HSE06 run on spinel CdIn₂O₄ (Fd-3m, cubic), uniaxially strained by +1% along [001], zero transverse strain finished: min. optical phonon freq. at Γ (imag. as negative) = 90.21 cm⁻¹
r²SCAN+D3(BJ) run on SrAl₂O₄ (Pnma, orthorhombic), same cell size and shape as CaAl₂O₄ finished: min. optical phonon freq. at Γ (imag. as negative) = 121.1 cm⁻¹, relative permittivity ε_r (electronic contribution, averaged over directions) = 3.393, zero-frequency electronic refractive index (directional average) = 1.842; vs observed: unstrained SrAl2O4 (P21): refractive index 1.649 (at 589 nm, least principal value)
PET-OMat-S (machine-learned potential) run on CeZn₂GaAl (Imm2, orthorhombic) finished: min. optical phonon freq. at Γ (imag. as negative) = 66.29 cm⁻¹
PET-OMAD-S (machine-learned potential) run on In2Al3N4As (R3m) finished: min. optical phonon freq. at Γ (imag. as negative) = 17.46 cm⁻¹
LDA run on Al₂BiSbO₈ (Cmmm, orthorhombic) finished: min. optical phonon freq. at Γ (imag. as negative) = 99.39 cm⁻¹
HSE06+D3(BJ) run on 1T-TaSe₂, +1.6% axial strain in the [11-20] direction finished: min. optical phonon freq. at Γ (imag. as negative) = 160.2 cm⁻¹
r2SCAN run on Cu₃AsTe₂Se₂ (C2, monoclinic), +2% axial strain in the [001] direction finished: min. optical phonon freq. at Γ (imag. as negative) = 57.90 cm⁻¹
HSE06 run on ZrPtGa (P6₃/mmc, hexagonal) finished: min. optical phonon freq. at Γ (imag. as negative) = 55.91 cm⁻¹
Stillinger-Weber (force field) run on Cd₂Hg₂ZnS₅ (I-4m2, tetragonal), (001) in-plane biaxial strain of -1.5%, no out-of-plane cell relaxation finished: min. optical phonon freq. at Γ (imag. as negative) = 47.68 cm⁻¹
PET-MAD-S 1.6 (machine-learned potential) run on PbSn₂ZnS₄ (Cm, monoclinic) finished: min. optical phonon freq. at Γ (imag. as negative) = 45.82 cm⁻¹
r2SCAN run on TaNbPt₄Al₆ (I4/mmm, tetragonal) finished: min. optical phonon freq. at Γ (imag. as negative) = 55.83 cm⁻¹
MACE-MPA-0 (machine-learned potential) run on Mn2FePd6 (Fmmm) (remark: not the ground state) finished: min. optical phonon freq. at Γ (imag. as negative) = 104.4 cm⁻¹
HSE06 run on CaIn₂O₄ (Cmcm, orthorhombic), (100) biaxial strain, ε = +0.5% finished: min. optical phonon freq. at Γ (imag. as negative) = 52.55 cm⁻¹
PBEsol run on c-BN, +2.25% [110]/[001] shear strain finished: min. optical phonon freq. at Γ (imag. as negative) = 1016 cm⁻¹, average lattice thermal conductivity at 300 K = 837.4 W m⁻¹ K⁻¹, lattice thermal conductivity (κ_xx + κ_yy + κ_zz)/3 at 300 K with one isotope per element = 1767 W m⁻¹ K⁻¹; vs observed: unstrained BN (cubic, F-43m): thermal conductivity 6 W/(cm K) (300 K)
HSE06 run on Mg₂SiGeAs₄ (I-4, tetragonal) finished: min. optical phonon freq. at Γ (imag. as negative) = 80.16 cm⁻¹
r2SCAN run on BaRuAs (P4/nmm), on the lattice of BaRuP finished: min. optical phonon freq. at Γ (imag. as negative) = 62.53 cm⁻¹
r2SCAN run on ordered HgSe₀.₂Te₀.₈ (I-4, tetragonal) finished: min. optical phonon freq. at Γ (imag. as negative) = 19.94 cm⁻¹, average lattice thermal conductivity at 300 K = 0.718 W m⁻¹ K⁻¹, phonon thermal conductivity perpendicular to the c-axis at 300 K = 0.717 W m⁻¹ K⁻¹, lattice thermal conductivity (κ_xx + κ_yy + κ_zz)/3 at 300 K with one isotope per element = 0.718 W m⁻¹ K⁻¹; vs observed: HgSe0.2Te0.8 (alloy, zincblende, F-43m): thermal conductivity 0.66 W/(m K) (polycrystal, 293 K, lattice part)
PET-OMat-S (machine-learned potential) run on ordered In₀.₇₅Ga₀.₂₅P (Amm2, orthorhombic), (001) in-plane biaxial strain of +2.25%, no out-of-plane cell relaxation finished: min. optical phonon freq. at Γ (imag. as negative) = 54.79 cm⁻¹
HSEsol run on Li3TaSe3S (Cm) finished: min. optical phonon freq. at Γ (imag. as negative) = 57.39 cm⁻¹
HSE06 run on Ba₂RuRhGe₂ (P-4m2, tetragonal), +1% axial strain in the [100] direction finished: min. optical phonon freq. at Γ (imag. as negative) = 63.81 cm⁻¹
MACE-MPA-0 (machine-learned potential) run on Sr₂NbO₄ (I4/mmm, tetragonal), +1% axial strain in the [110] direction finished: min. optical phonon freq. at Γ (imag. as negative) = 51.47 cm⁻¹
r2SCAN run on NiZrF₆ (Fm-3m, cubic), (001) biaxial strain, ε = +0.75% finished: min. optical phonon freq. at Γ (imag. as negative) = 12.78 cm⁻¹
PBEsol run on In₂GaP₃ (I-4m2, tetragonal), pressurized to 4 GPa finished: min. optical phonon freq. at Γ (imag. as negative) = 56.06 cm⁻¹, average lattice thermal conductivity at 300 K = 31.78 W m⁻¹ K⁻¹, phonon thermal conductivity perpendicular to the c-axis at 300 K = 35.29 W m⁻¹ K⁻¹, lattice thermal conductivity (κ_xx + κ_yy + κ_zz)/3 at 300 K with one isotope per element = 32.35 W m⁻¹ K⁻¹
r2SCAN run on Sn2PbSi (C2) finished: min. optical phonon freq. at Γ (imag. as negative) = 32.23 cm⁻¹